First-principles data

CoAgRu [P2/m] by HSE06 hybrid DFT (remark: another spin order may be lower) → magnetic moment 3.77 μB/formula unit
Ba6Mn5Cr2O3(PO4)(P2O7)5 [P1] by r²SCAN+U (remark: the magnetic order is undecided) → magnetic moment 0.00 μB/formula unit
C14H24N2NiO15P4 [C2/c] by N12-SX (remark: another spin order may be lower) → magnetic moment 2.00 μB/formula unit
RbNb3O8 [P21/m] by HSE06 hybrid DFT → magnetic moment 0.00 μB/formula unit
antiperovskite La3SnN by r2SCAN meta-GGA → magnetic moment 0.00 μB/formula unit
HgAuSBr [P21/m] by r2SCAN meta-GGA → magnetic moment 0.00 μB/formula unit
BiNbSe4 [P63/mmc] by r²SCAN+rVV10 (remark: the magnetic order is undecided) → magnetic moment 0.00 μB/formula unit
Co2NiPd [P21/m] by BEEF-vdW (remark: another spin order may be lower) → magnetic moment 4.38 μB/formula unit